DFT (r2SCAN) run on CuMnSe2 in P-42m finished: net spin moment = 1.00 μB/atom
r2SCAN+U run on Cr4OF11 in C2 finished: net spin moment = 0.69 μB/atom
DFT (r2SCAN) run on CoSc7Br12 in R-3 finished: net spin moment = 0.00 μB/atom
r2SCAN+U+rVV10 run on Rb3KMn2Cl8 in P-3m1 finished: net spin moment = 0.00 μB/atom
r2SCAN+rVV10 run on CoInIrS4 in P4_122 finished: net spin moment = 0.00 μB/atom
DFT (r2SCAN) run on CoInZrS3 in Cmcm finished: net spin moment = 0.00 μB/atom
SOGGA run on Co4Ni4N in I4/mmm, 1 + 1 superlattice finished: net spin moment = 0.83 μB/atom
r2SCAN+U run on CuMnGaO3 in P3m1 finished: net spin moment = 0.00 μB/atom
r2SCAN+U run on NiAl2O4 in P4122 finished: net spin moment = 0.00 μB/atom
DFT (r2SCAN) run on Hf2FeZn in P4/mmm finished: net spin moment = 0.12 μB/atom
DFT (r2SCAN) run on BaLa3In2 in Pm finished: net spin moment = 0.16 μB/atom
r2SCAN0 run on BaFe12O19 (BaM) in P6_3/mmc finished: net spin moment = 0.62 μB/atom; vs measured: saturation moment per atom 0.622 μB (hexaferrite)
r2SCAN+U+rVV10 run on Co(HSeO3)2·2H2O in P2_1/c finished: net spin moment = 0.18 μB/atom
hybrid DFT (HSE06) run on FrCoF6 in R-3 finished: net spin moment = 0.25 μB/atom
r2SCAN+U run on Ni2PdF8 in C2/m finished: net spin moment = 0.00 μB/atom
r2SCAN+U run on LiCo2O4 in C2/c finished: net spin moment = 0.00 μB/atom
r2SCAN+U run on calcite-type iron(III) borate finished: net spin moment = 0.00 μB/atom
r2SCAN+U+rVV10 run on Cs3W2OCl10 in I4/mmm finished: net spin moment = 0.00 μB/atom
DFT (r2SCAN) run on FeIr4Al5 in P4/mmm finished: net spin moment = 0.00 μB/atom
MS-PBEl run on MoIr2CuAl4 in P4mm finished: net spin moment = 0.09 μB/atom
DFT (r2SCAN) run on Ti3Zn2Al2 in I4/mmm (remark: the magnetic order is undecided) finished: net spin moment = 0.00 μB/atom
r2SCANh run on Fe2VO5 in C2/c (remark: the magnetic order is undecided) finished: net spin moment = 0.00 μB/atom
hybrid DFT (HSE06) run on CrGa2 in P6/mmm finished: net spin moment = 1.30 μB/atom
r2SCAN+U run on Cu3VO5 in P-1 (remark: the magnetic order is undecided) finished: net spin moment = 0.00 μB/atom